According to HSE06 hybrid DFT, La2ZrPd3Ge4 [P-4m2] has a calculated bandgap energy of 0.00 eV. At the DFT (PBEsol) level, Hf3 N4 [C2/m] shows a calculated bandgap energy of 0.88 eV. In experiments on Hf3 N4 (cubic Th3P4 type, I-43d), the band gap is 1.8 eV (nearly direct; spectroscopy combined with theory, soft X-ray spectroscopy). According to r2SCAN meta-GGA, Pt1 Ti4 Zn3 [Pmma] has a calculated bandgap energy of 0.00 eV. According to HSE06 hybrid DFT, KAgFeBr5 [C2/c] has a calculated bandgap energy of 1.71 eV. According to HSE03, the In1 La1 Mg1 Sr1 (110) surface [F-43m] (14.0 Å thick layer) has a calculated bandgap energy of 0.00 eV. According to HSE06 hybrid DFT, Ac4 Cu3 Mn1 O12 [Im-3m] has a calculated bandgap energy of 0.00 eV. According to HSE06 hybrid DFT, C22H13F [P21] has a calculated bandgap energy of 3.09 eV. According to HSE12s, Al1 H1 O3 Sr2 [I4mm] (under 12 GPa) has a calculated bandgap energy of 5.62 eV.